First-principles data

## VNbSe4 [Pmma]
PBE results
cell volume V (Z = 2): 448.0 Å³

## monoclinic rubidium hydroselenide (RbHSe) [P21/m, No. 11]
BEEF-vdW results
unit cell volume: 191.5 Å³
number of formula units Z: 2
volume per atom: 31.91 Å³

## monoclinic Na3LuAt6 [C2/m, No. 12]
r²SCAN results
unit-cell volume (Z = 2): 835.2 Å³
volume per atom: 41.76 Å³

## tetragonal CuAl5 [I4/mcm, No. 140]
PBEsol results
unit-cell volume: 386.9 Å³
number of formula units Z: 4

## cubic ordered Cd0.75Hg0.25S [P-43m, No. 215]
LDA results
cell volume (8 atoms): 195.9 Å³

## rock-salt PbSe [Fm-3m]
PBE results
unit-cell volume: 240.2 Å³
number of atoms in the cell: 8
volume per atom: 30.03 Å³

## hexagonal Cs2KZn3As3 [P-6m2, No. 187]
r2SCAN+rVV10 results
conventional cell volume: 257.2 Å³
number of formula units Z: 1

## trigonal Ag2InGaO4 [P-3m1, No. 164]
r2SCANh results
unit cell volume: 105.8 Å³
number of formula units Z: 1

## tetragonal potassium tetraperoxoniobate(V) (K3Nb(O2)4) [I-42m, No. 121]
r²SCAN results
cell volume: 359.8 Å³
number of formula units Z: 2
volume per atom: 14.99 Å³

## rhombohedral Cd2SSe [R-3m, No. 166]
PBE results
unit cell volume (hexagonal axes): 267.7 Å³
number of formula units Z: 3

## trigonal ordered SnMgS0.5Se1.5 [P3m1, No. 156]
HSE06 results
volume of the unit cell: 244.7 Å³
number of atoms in the cell: 8

## YAgOSe [P4/nmm]
r²SCAN results
unit-cell volume: 146.3 Å³
number of atoms in the cell: 8